Calculated properties

## HfCoGe$_2$Si$_2$ in No. 160
PW91 results
cell volume V (hexagonal axes, 18 atoms): 299.9 Å³

## AlB$_4$N$_5$ in No. 160
SevenNet-0 (machine-learned potential) results
unit cell volume (hexagonal axes): 204.6 Å³
number of atoms in the cell: 30

## B2 HfCo
PW91 results
volume of the unit cell: 31.67 Å³
number of formula units Z: 1

## Mo$_6$Co$_7$ in No. 166
EAM (force field) results
cell volume (hexagonal axes, 39 atoms): 531.1 Å³
volume per atom: 13.62 Å³

## AgI in No. 221
MS2 results
volume of the conventional unit cell (2 atoms): 53.88 Å³

## InN in No. 205
DFT-PBEsol results
unit cell volume (16 atoms): 229.5 Å³
volume per atom: 14.35 Å³

## Rb3LuSc2Po6 in C2/m
r²SCAN+D3(BJ)-ATM+SOC results
unit-cell volume (24 atoms): 887.4 Å³

## orthorhombic TaMo2ReS8 in Pmm2, orthorhombic
PET-MAD-S 1.6+D3(BJ) (machine-learned potential) results
volume of the unit cell: 216.5 Å³
number of atoms in the cell: 12

## PbMnO$_3$ in No. 13
r²SCAN+U+rVV10 results
unit cell volume (20 atoms): 282.8 Å³

## Ga$_4$Te$_3$S in No. 186
r²SCAN+rVV10 results
unit cell volume: 449.9 Å³
number of formula units Z: 2
volume per atom: 28.12 Å³

## CFN in Imm2
DFT (LDA) results
remark: doubtful
cell volume: 84.45 Å³
number of atoms in the cell: 6
volume per atom: 14.08 Å³

## LuHfPd$_2$ in No. 6
SOGGA results
volume of the conventional unit cell (4 atoms): 75.28 Å³
volume per atom: 18.82 Å³